Simulation summary

[DFT (PBEsol)] B2 LiAg: cell volume V (2 atoms) = 30.36 Å³
[DFT (PBEsol)] BaMnIn₃ [Pm3̄m]: cell volume V (5 atoms) = 130.9 Å³
[r2SCAN+U] ZnNi2O4 [I41/a]: cell volume V (28 atoms) = 275.2 Å³
[r2SCAN+rVV10] Sr5N3 [C2/m]: cell volume V (Z = 2) = 412.8 Å³
[DFT (PBE)] FeTeCl₇ [R3m]: cell volume V (hexagonal axes) = 1037 Å³, number of formula units Z = 3, volume per atom = 38.41 Å³
[DFT (PBEsol)] NiHPO₄·4H₂O [P1]: cell volume V = 150.1 Å³, number of formula units Z = 1, volume per atom = 7.900 Å³
[r2SCAN+U+rVV10] NiO₂ [Pnma]: cell volume V (Z = 4) = 106.4 Å³
[HSE06 hybrid DFT] Au₂ZrAl [P4/mmm]: cell volume V (4 atoms) = 70.81 Å³
[r2SCAN meta-GGA] Mn2RhGe [F-43m]: cell volume V (16 atoms) = 223.7 Å³, volume per atom = 13.98 Å³
[r2SCAN+SOC] BaSr₂CaTe₄ [P2/m]: cell volume V = 304.4 Å³, number of formula units Z = 1
[DFT (PBE)] Na₂PdI₆ [Fm3̄m]: cell volume V (Z = 4) = 1378 Å³
[DFT (PBE)] In₃Ga₃P₅As [P1]: cell volume V = 287.7 Å³, number of formula units Z = 1